{"formula": "Y5CTe4", "sg": "I4", "xc": "r2SCAN+rVV10", "compression modulus [GPa]": 63}
{"formula": "grumiplucite (Bi2HgS4)", "sg": "C2/m", "xc": "r2SCAN+rVV10", "compression modulus [GPa]": 36}
{"formula": "In₄Cu", "sg": "P4/mmm, no. 123", "xc": "r2SCAN", "compression modulus [GPa]": 54}
{"formula": "Sn₂TaTi₃", "sg": "P-3m1, no. 164", "xc": "r2SCAN", "compression modulus [GPa]": 128}
{"formula": "RuFrF₆", "sg": "R-3m, no. 166", "xc": "PBEsol", "compression modulus [GPa]": 12}
{"formula": "K₃H₂F", "sg": "I4/mmm, no. 139", "xc": "PBEsol", "compression modulus [GPa]": 19}
{"formula": "Al₄NiDy", "sg": "Cmcm, no. 63", "xc": "r2SCAN", "compression modulus [GPa]": 101}
{"formula": "Ti4ZnGaN2", "sg": "P-6m2", "xc": "r2SCAN", "compression modulus [GPa]": 162}
{"formula": "Zn₂CaN₂", "sg": "P-3m1, no. 164", "xc": "r2SCAN+rVV10", "compression modulus [GPa]": 139}
{"formula": "MnRb₂Cl₄", "sg": "I4/mmm, no. 139", "xc": "r2SCAN+U+rVV10", "compression modulus [GPa]": 25}
{"formula": "Na3CoF6", "sg": "P21/c", "xc": "r2SCAN+rVV10", "compression modulus [GPa]": 62}
{"formula": "BaZnIn", "sg": "P63/mmc", "xc": "r2SCAN", "compression modulus [GPa]": 32}
{"formula": "Al₂CaGeO₆", "sg": "R-3, no. 148", "xc": "r2SCAN", "compression modulus [GPa]": 135}
{"formula": "TlSr2NbO6", "sg": "P21/c", "xc": "PBEsol", "compression modulus [GPa]": 139}
{"formula": "InPd₂Zr₂As", "sg": "I-42d, no. 122", "xc": "PBEsol", "compression modulus [GPa]": 133}
{"formula": "Zn₄AgIr", "sg": "C2/m, no. 12", "xc": "r2SCAN", "compression modulus [GPa]": 126}